{"compound": "titanium aluminide", "space_group": "P6̄m2, no. 187", "method": "PBEsol", "volume of the conventional unit cell [Å³]": 32.49, "number of formula units Z": 1, "volume per atom [Å³]": 16.24}
{"compound": "Ag2CdSnTe2Se2", "space_group": "Fmm2", "method": "r2SCANh", "volume of the conventional unit cell (32 atoms) [Å³]": 985.0}
{"compound": "cadmium indium sulfide", "space_group": "I4̄, no. 82", "method": "r2SCAN+rVV10", "volume of the conventional unit cell (14 atoms) [Å³]": 356.9}
{"compound": "BiCd₂SbO₆", "space_group": "R3̄, no. 148", "method": "PBEsol", "unit-cell volume (hexagonal axes, Z = 3) [Å³]": 412.7, "volume per atom [Å³]": 13.76}
{"compound": "praseodymium(III) oxide", "space_group": "P3̄m1, no. 164", "method": "SevenNet-0 (machine-learned potential)", "volume of the unit cell [Å³]": 80.71, "number of formula units Z": 1, "volume per atom [Å³]": 16.14}
{"compound": "sodium selenate", "space_group": "I4̄2d, no. 122", "method": "PBE", "conventional cell volume [Å³]": 453.6, "number of formula units Z": 4}
{"compound": "MoW₂VSe₈", "space_group": "Imm2, no. 44", "method": "r2SCAN+D3(BJ)", "unit cell volume [Å³]": 487.5, "number of formula units Z": 2}
{"compound": "Co₄CuNb", "space_group": "F4̄3m, no. 216", "method": "HSE06", "unit-cell volume [Å³]": 304.6, "number of atoms in the cell": 24}